Simulation summary

Formula & Symmetry & Case & Method & Remark & Result \\
\hline
Mg₂Ni₃O₈ & #12 & - & r²SCAN+U & - & magnesium electric field gradient (Vzz) 1.18 ×10²¹ V/m²; electric field gradient asymmetry η at the magnesium nucleus 0.99; absolute value of eQV_zz/h at the magnesium nucleus 5.70 MHz; highest nuclear quadrupole resonance frequency of magnesium 1.51 MHz \\
NaAsH₂ & #8 & - & PBEsol & without LO-TO splitting & highest phonon wavenumber at q = 0 (without LO–TO splitting) 2032 cm^-1 \\
SrSn₆Bi₂ & #12 & - & r²SCAN+rVV10 & - & resistivity–mean free path product along the worst axis 62.2 ×10⁻¹⁶ Ω m² \\
AgGaSn₂ & #123 & - & r²SCAN & metallic, and in good metals electrons carry most of the heat & B/G ratio 6.50; longitudinal elastic wave velocity (vl) 3.01 km/s; transverse speed of sound 1.08 km/s; Debye-averaged speed of sound 1.22 km/s; Debye temp. 129 K; minimum lattice thermal conductivity 0.36 W/(m K) \\
ordered SiZr₀.₅Ti₀.₅O₄ & #35 & - & PBEsol & - & min. optical phonon freq. at Γ (imag. as negative) -85.08 cm^-1 \\
BiCu₂VO₆ & #2 & - & r²SCAN & - & E_hull 33 meV atom⁻¹; cohesion energy 4.72 eV/atom; mass density 6.30 g cm⁻³; E_form (SOC) -1.500 eV/atom \\
monoclinic HfO2 & P21/c & Er on Hf's site & r²SCAN with HSE06 band edges & 4f levels left out & (0/1-) charge transition level above the VBM 0.77 eV; (0/1-) charge transition level below the CBM 4.92 eV \\
NaNbTe₂ & #194 & temperature: 300 & r²SCAN+rVV10 & - & largest eigenvalue of κ_lat (r2SCAN, phonon BTE, T = 300 K) 5.39 W/(m K); directionally averaged lattice thermal conductivity κl at 300 K for a monoisotopic composition (Peierls–Boltzmann equation, r2SCAN) 4.42 W/(m K); 4-phonon to total scattering rate ratio for heat-carrying modes (phonon BTE, r2SCAN, 300 K) 7.9 %; MFP below which phonons contribute 50% of κ_lat at 300 K (r²SCAN, BTE) 19.6 nm; lattice thermal conductivity κa at 300 K from r2SCAN BTE calculations 5.39 W/(m K); BTE-calculated b-direction phonon thermal conductivity κph at 300 K in r2SCAN 5.39 W/(m K) \\
NbRu₃Ge₂ & #123 & (110) surface plane, slab thickness = 4.2 Å & PBEsol & - & DOS near EF (about ±0.2 eV) 1.048 states/eV per atom \\
LaBiAl2O6 & R3 & - & r²SCANh & - & atomic volume 10.9 Å3/atom \\
NaGaAs & C2/m & at 6 GPa & PET-MAD-S 1.6 (machine-learned potential) & - & min. optical phonon freq. at Γ (imag. as negative) 89.40 cm^-1 \\
Tl₂Cu₃(SeO₃)₆ & #2 & - & r²SCAN+U & - & rigidity modulus 17 GPa; Young modulus 44 GPa \\
Th2Pt3CuAl4 & P-4m2 & - & r²SCAN & - & thorium electric field gradient (Vzz) 23.1 ×10²¹ V/m²; electric field gradient asymmetry η at the thorium nucleus 0.26; absolute value of eQV_zz/h at the thorium nucleus 1735 MHz; highest nuclear quadrupole resonance frequency of thorium 514 MHz; copper electric field gradient (Vzz) -1.34 ×10²¹ V/m²; electric field gradient asymmetry η at the copper nucleus 0.00 \\
NiGaCr₄Se₈ & #216 & - & r²SCAN & - & Bader volume averaged over Ni sites 14.8 Å³; Bader volume averaged over Ga sites 15.0 Å³; Bader volume averaged over Cr sites 10.7 Å³; Bader volume averaged over Se sites 26.6 Å³ \\
VF₅ (vanadium pentafluoride) & #62 & - & HSE06 & - & theoretical minimum direct energy gap 4.82 eV; theoretical band gap with SOC 4.78 eV \\
Zr₂TiPtSe₈ & #10 & under 4 GPa pressure & LDA & - & DOS near EF (about ±0.4 eV) 0.277 states/eV per atom \\
ordered Ba₀.₅Sr₀.₅AlGe & #164 & - & r²SCAN & - & 400–700 nm absorption cross section per volume of a sphere in water in the small-particle limit 11 μm²/μm³; 700–1350 nm absorption cross section per volume of a sphere in water in the small-particle limit 9.7 μm²/μm³ \\
GaBAs2 & R3m & - & r²SCAN & without LO-TO splitting & highest phonon wavenumber at q = 0 (without LO–TO splitting) 646 cm^-1 \\
Ni₂Al & #140 & - & r²SCAN & - & formation energy -0.18 eV/atom \\
Ca₃MgGe₂O₈ & #14 & - & HSE06 & - & theoretical bandgap 5.48 eV \\
ordered Cd₀.₈Hg₀.₂S₀.₈Se₀.₂ & #160 & (112̄0) surface plane, slab thickness = 6.2 Å & HISS+SOC & - & surface electron affinity (EA) 3.84 eV \\
Ba₂Sr₂As₂O & #139 & T/K = 300 & r²SCAN+rVV10 & - & cubic anharmonic force as a percentage of the harmonic force at classical thermal displacements 17; % of heat-carrying phonon scattering from 4ph processes 14; percentage of κ_lat carried by phonon coherences 9 \\
ordered Mg₀.₅Cd₀.₅SnP₂ & #82 & temperature: 300 & Boltzmann equation in r²SCAN+rVV10 & - & Tr(κL)/3 at 300 K from DFT (r2SCAN) and the Boltzmann transport equation 14.51 W/(m K); smallest principal value of the lattice thermal conductivity tensor at 300 K from the Boltzmann transport equation with r²SCAN 14.50 W/(m K); ratio of κL in the most conductive direction to that in the least conductive at 300 K (Boltzmann transport, r²SCAN) 1.00; mean relative spectral width of the phonon modes at 300 K from Boltzmann transport theory at the r²SCAN level 0.60 %; coherence fraction κC/(κP + κC) at 300 K from r2SCAN BTE calculations 0.00 % \\
Zn2CoF6 & R3 & - & r²SCAN+U shifted to the HSE06 gap & - & ordinary index no at 589 nm (E ⊥ c) 1.52; c-axis refractive index at 589 nm 1.51 \\
LaAuBi₂ & #129 & (112) surface plane & r²SCAN+rVV10 & - & specific surface energy 0.80 J/m^2 \\
CFN & #44 & under 3 GPa pressure & rVV10 & - & hole conductivity effective mass (directional harmonic mean) 2.351 m0 \\
Lu₂ScInN & #123 & at the lattice parameters of Y₂ScInN & r²SCAN & - & mean distance to the closest neighbouring atom 2.522 angstrom; average distance from the Lu site to its 2 nearest neighbors 2.399 angstrom \\
YScRh₄Ga₂ & #123 & - & r²SCAN & - & color coordinate L* 72; CIELAB a* 15; colour coordinate b* -1; CIE 1976 a,b chroma 15 \\
HgBr₂ (mercury(II) bromide) & #164 & p-type conduction & r²SCAN + spin-orbit coupling & - & max. power factor/τ (T = 300 K) 37 ×10¹⁰ W/(m K² s); max. power factor/τ (T = 600 K) 70 ×10¹⁰ W/(m K² s); max. power factor/τ (T = 900 K) 85 ×10¹⁰ W/(m K² s) \\
AlGe3N5 & P21 & - & r²SCAN & - & atomic volume 12.2 Å3/atom \\
PbHg₃CdZn₄Sn₃O₁₆ & #1 & - & r²SCAN & - & hole effective mass in the heaviest direction 6.33 m0; splitting between the top two valence bands at the VBM 0.06 eV; minimum VB1–VB2 splitting over states near the VBM 0.01 eV; absolute VBM offset between spin channels 0.00 eV \\
La₂Pd₃CuZn₄ & #115 & - & r²SCAN & - & 400–700 nm absorption cross section per volume of a sphere in water in the small-particle limit 25 μm²/μm³; 700–1350 nm absorption cross section per volume of a sphere in water in the small-particle limit 4.7 μm²/μm³ \\